Q: What does r2SCAN+rVV10 give for the triclinic Si4B30As4P (001) surface (space group P-1)?
A: The γ_surf is 1.74 J/m².

Task: estimate the r2SCAN+rVV10 result for triclinic C20H17ClN2O4 (space group P1).
Answer: elastic stiffness C24 2.9 GPa, elastic stiffness C25 -0.4 GPa, elastic stiffness C26 3.2 GPa, elastic stiffness C34 2.4 GPa, elastic stiffness C35 -1.1 GPa and elastic stiffness C36 4.0 GPa

Task: estimate the r2SCAN with HSE06 band edges result for interstitial Cu in anatase TiO2 (space group I41/amd) (in the growth that favours it most) (remark: further charges may be stable).
Answer: energy of formation for net charge +3 with the electron chemical potential at the VBM -5.71 eV, energy of formation for net charge +2 with the electron chemical potential at the VBM -4.22 eV and energy of formation for net charge +1 with the electron chemical potential at the VBM -1.49 eV

Task: estimate the r2SCAN result for MgZn3Al12 (space group P4/mmm).
Answer: real relative permittivity (n² − k²) at 633 nm -45 and imaginary part of the dielectric function at 633 nm 41

Task: estimate the r2SCAN result for Ru6Al5As (space group Immm).
Answer: ε″ (interband, 3 eV) 15 and ε″ (interband, 5 eV) 5.9

Q: What does r2SCAN give for monoclinic Ca3Pd4Sb2 (space group C2/m)?
A: The ε″ (interband, 3 eV) is 8.5 and the ε″ (interband, 5 eV) is 5.9.

Q: What does r2SCAN give for α-cristobalite SiO2 (space group P4_12_12)?
A: The percentage lattice strain Δa/a at 1% volume dilatation is 0.29 and the linear strain along c (%) per 1% increase in volume is 0.41.

Task: estimate the PBEsol+SOC result for orthorhombic Mn2N (space group Pnnm).
Answer: electronic density of states near the Fermi level (within about 0.4 eV) 0.761 states/eV per atom, largest atomic spin magnetic moment 2.119 μ_B and largest orbital moment magnitude on any atom 0.016 μ_B
In the lab, Mn2N (ξ-Fe2N type, Pbcn) shows an ordered moment of 1.4 μB (for Mn, 230 K, neutron diffraction).

Task: estimate the r2SCAN+rVV10 result for orthorhombic Ti2CBi (space group Pmmn).
Answer: ε″ (interband, 3 eV) 16 and ε″ (interband, 5 eV) 10

Q: What does r2SCAN give for YAu2Ga2 (space group I4/mmm)?
A: The ε″ (interband, 3 eV) is 13 and the ε″ (interband, 5 eV) is 6.0.

Q: What does HISS give for the orthorhombic ZrNiSi2 (001) surface (space group Cmcm) (7.6-Å-thick slab)?
A: The electronic density of states near the Fermi level (within about 0.2 eV) is 0.271 states/eV per atom.

Task: estimate the r2SCAN result for triclinic SrAg(SO4)2 (space group P-1) (300 K).
Answer: cutoff frequency for 50% of the phonon heat transport 52 1/cm and cutoff frequency for 90% of the phonon heat transport 168 1/cm

Q: What does r2SCAN with spin–orbit coupling give for holes in wurtzite-stannite Cu2ZnGeS4 (remark: The undoped crystal's own electrons and holes change the coefficient by 10 μV/K or more up to 10¹⁸ per cm³ at 900 K, and the second set's often at heavier doping and lower temperature too. Those values hang on the gap, and on giving electrons and holes the same relaxation time. r2SCAN usually makes a gap too narrow. HSE06 gives these bands a gap of 1.77 eV)?
A: The thermoelectric power (TEP) at 900 K with doping of 1e+18 per cubic centimetre is 481 μV K⁻¹, the thermoelectric power (TEP) at 900 K with doping of 1e+19 per cubic centimetre is 502 μV K⁻¹, the thermoelectric power (TEP) at 900 K with doping of 1e+20 per cubic centimetre is 313 μV K⁻¹ and the thermoelectric power (TEP) at 900 K with doping of 1e+21 per cubic centimetre is 155 μV K⁻¹.

Q: What does HSE06 give for AcPtI (space group P-3m1)?
A: The calculated minimum vertical gap between the valence and conduction bands is 1.17 eV, the calculated Eg^SOC is 0.90 eV and the calculated direct band gap with SOC is 1.13 eV.

Q: What does PBEsol give for monoclinic KNaH4N2 (space group Pm) (remark: doubtful)?
A: The directionally averaged hole effective mass (harmonic mean) is 2.355 m₀.

Task: estimate the r2SCAN+rVV10 result for monoclinic Tl2ThSnS4 (space group P2/m).
Answer: valence-band separation Ev1 − Ev2 1.17 eV

Q: What does r2SCAN give for monoclinic Na3ScU2N6 (space group C2/m)?
A: The principal component of the electric field gradient at the scandium site is 4.21 ×10²¹ V/m², the (Vxx − Vyy)/Vzz at the Sc site is 0.00, the magnitude of CQ(Sc) is 22.4 MHz, the highest NQR transition frequency for Sc is 4.80 MHz, the principal component of the electric field gradient at the uranium site is 75.4 ×10²¹ V/m² and the (Vxx − Vyy)/Vzz at the U site is 0.00.

Q: What does r2SCAN+D3(BJ) give for monoclinic TaMo3Se2S4Te2 (space group Cm)?
A: The crystal density is 6.699 g cm⁻³, the average nearest-neighbour interatomic distance is 2.482 Å, the a-axis lattice constant is 26.79 Å, the lattice constant b is 3.291 Å, the lattice parameter c is 5.749 Å and the conventional unit-cell parameter β is 98.86 degrees.

Q: What does r2SCAN with HSE06 band edges give for a Ti3Ir/3C-SiC(110) Schottky contact (remark: this method failed its lab check)?
A: The n-type SBH is -0.19 eV and the p-type SBH is 2.41 eV.

Q: What does r2SCAN+rVV10 give for C12H12Br2CdN2 (space group C2/c)?
A: The ΔE_hull is 145 meV per atom, the cohesive energy is 4.80 eV atom⁻¹ and the crystal density is 2.36 g cm⁻³.

Q: What does PBEsol give for the (11-20) surface of La2PdCuGe2 (space group P-6m2) (6.4 Å film)?
A: The E_vac − EF is 3.68 eV.

Q: What does r2SCAN give for tetragonal Nb3Ge (space group I-4)?
A: The g(EF) is 0.64 per eV per atom.

Q: What does r2SCAN give for orthorhombic Ba2InGe (space group Amm2)?
A: The Ba 5d PDOS at EF (states/eV/Ba atom) is 0.44, the In 5s PDOS at EF (states/eV/In atom) is 0.014, the In 5p PDOS at EF (states/eV/In atom) is 0.62, the Ge 4s PDOS at EF (states/eV/Ge atom) is 0.003 and the Ge 4p PDOS at EF (states/eV/Ge atom) is 0.17.

Task: estimate the r2SCAN result for tetragonal FePd3 (space group I4/mmm).
Answer: principal component of the electric field gradient at the iron site -3.29 ×10²¹ V/m² and (Vxx − Vyy)/Vzz at the Fe site 0.00

Q: What does HSE06 with spin–orbit coupling give for holes in delafossite YCuO2 (space group R-3m)?
A: The max. power factor/τ (T = 300 K) is 32 ×10¹⁰ W/(m K² s) and the max. power factor/τ (T = 600 K) is 65 ×10¹⁰ W/(m K² s).

Q: What does r2SCAN+rVV10 give for KNaOsCl6 (space group P312)?
A: The magnitude of CQ(Na) is 1.09 MHz, the highest NQR transition frequency for Na is 0.550 MHz, the principal component of the electric field gradient at the chlorine site is 18.4 ×10²¹ V/m², the (Vxx − Vyy)/Vzz at the Cl site is 0.26, the magnitude of CQ(Cl) is 36.3 MHz and the highest NQR transition frequency for Cl is 18.4 MHz.

Task: estimate the r2SCAN result for tetragonal Sr2Zn7Si (space group P-4m2).
Answer: minimum zinc–silicon bond distance d_min 2.55 Å, shortest Zn–Zn bond length 2.55 Å and minimum strontium–zinc bond distance d_min 3.28 Å

Task: estimate the r2SCAN with spin–orbit coupling result for orthorhombic Ba2MgBi2 (space group Cmc2_1) (remark: The undoped crystal's own electrons and holes change the coefficient by 10 μV/K or more up to 10¹⁸ per cm³ at 600 K and up to 10¹⁹ at 900 K, and the second set's often at heavier doping and lower temperature too. Those values hang on the gap, and on giving electrons and holes the same relaxation time. r2SCAN usually makes a gap too narrow. HSE06 gives these bands a gap of 0.47 eV).
Answer: undoped a-axis Seebeck coefficient at 600 K -106 μV K⁻¹, undoped a-axis Seebeck coefficient at 900 K -107 μV K⁻¹, undoped thermopower at 600 K with ∇T along b 54 μV K⁻¹ and undoped thermopower at 900 K with ∇T along b 107 μV K⁻¹

Task: estimate the r2SCAN result for cubic HfIrPdZn (space group F-43m).
Answer: lightness in the CIE L*a*b* color space 72, CIELAB a* (+ red, − green) 5, CIELAB b* 7 and C* 9

Q: What does r2SCAN+D3(BJ) give for an isolated sheet of monoclinic TlAu3O6 (space group C2/m) (2-layer stack)?
A: The cleavage energy is 0.56 J/m².

Q: What does r2SCAN with spin–orbit coupling give for tetragonal Fr2FeF6 (space group I4/mmm)?
A: The spin-only saturation magnetization μ₀M_s is 0.24 T.

Q: What does r2SCAN give for Ir2CuGe (space group Fm-3m)?
A: The mean Bader charge on iridium atoms is -0.56 e, the mean Bader charge on copper atoms is 0.36 e and the mean Bader charge on germanium atoms is 0.77 e.